Calculated properties

gadolinite-(Y) (Y₂Be₂FeSi₂O₁₀) was studied in r2SCAN+U, where its Curie Weiss temperature equals -1.4 K.

MnGeN₂ (space group Pna2₁) (at 600 K) was studied in r2SCAN meta-GGA, where its lattice thermal conductivity (a) equals 19 W/(m K), its lattice thermal conductivity (b) equals 17 W/(m K) and its lattice thermal conductivity (c) equals 20 W/(m K).